DFT results

According to r2SCAN+rVV10, SbI3 on MoSi2N4 has an interlayer binding energy of 13.8 meV/Å², a van der Waals gap of 3.53 Å and an interfacial dipole step ΔV of 0.0656 eV.